Computed values

compound & space group & functional & net moment per formula unit [μB] \\
\hline
tetragonal KCu4S3 (potassium copper sulfide) & P4/mmm & r2SCAN meta-GGA & 0.00 \\
tetragonal CsLiS (cesium lithium sulfide) & P4/nmm & r2SCAN+rVV10 & 0.00 \\
orthorhombic BaSr5Zn6(CN2)12 & C222 & HSEsol & 0.00 \\
tetragonal Ti-Hg compound TiHg & P4/nmm & DFT (PBEsol) & 0.27 \\